First-principles data

1. cubic Ba$_{2}$LaSbO$_{6}$ in Fm$\bar{3}$m, constrained to the Ba$_{2}$DySbO$_{6}$ lattice: PBEsol+SOC direction-averaged hole mass m$_{h}$ (harmonic mean) 1.157 m₀
2. rhombohedral potassium niobium oxide: optPBE-vdW (remark: doubtful) direction-averaged hole mass m$_{h}$ (harmonic mean) 1.772 m₀
3. trigonal InSiO$_{3}$ in P$\bar{3}$1m: DFT-PBEsol direction-averaged hole mass m$_{h}$ (harmonic mean) 0.973 m₀
4. rhombohedral LaInS$_{2}$ in R$\bar{3}$m, pressure: 1 GPa: DFT-PBEsol direction-averaged hole mass m$_{h}$ (harmonic mean) 0.337 m₀
5. Sr2AsF in R-3m: GLLB-SC (remark: doubtful) direction-averaged hole mass m$_{h}$ (harmonic mean) 0.860 m₀
6. orthorhombic dicalcium aluminate in Ima2, pressure: 4 GPa: DFT-r2SCAN (remark: doubtful) direction-averaged hole mass m$_{h}$ (harmonic mean) 1.290 m₀
7. alpha-cristobalite silicon dioxide in P4$_{1}$2$_{1}$2, under +3% shear between [001] and [110]: rMS-RPBEl direction-averaged hole mass m$_{h}$ (harmonic mean) 1.666 m₀, energy relative to the unstrained structure 3.402 meV/atom, τ 2.320 GPa
8. trigonal Cs$_{2}$SrMnBr$_{6}$ in P$\bar{3}$m1: DFT-PBEsol (remark: doubtful) direction-averaged hole mass m$_{h}$ (harmonic mean) 2.496 m₀
9. SiBi4Te7 in P-3m1: EV93 (remark: doubtful) direction-averaged hole mass m$_{h}$ (harmonic mean) 0.169 m₀
10. orthorhombic CsRbHgGeSe$_{4}$ in I222: DFT-PBEsol direction-averaged hole mass m$_{h}$ (harmonic mean) 0.579 m₀, polycrystalline shear modulus in the Voigt-Reuss-Hill approximation 8.86 GPa, Young's modulus (Voigt–Reuss–Hill average) 23.33 GPa, max. Γ phonon freq. (computed cell) 264.1 1/cm, alloy formation enthalpy from the I$\bar{4}$2m parent compounds Rb$_{2}$HgGeSe$_{4}$ and Cs$_{2}$HgGeSe$_{4}$ 2.263 meV/atom, VRH Poisson's ratio 0.316
11. tetragonal Ca$_{2}$GaSbO$_{6}$ in I4/m: DFT-r2SCAN (remark: doubtful) direction-averaged hole mass m$_{h}$ (harmonic mean) 1.701 m₀
12. BaB2SiS6 in P1: HLE17 (remark: doubtful) direction-averaged hole mass m$_{h}$ (harmonic mean) 3.398 m₀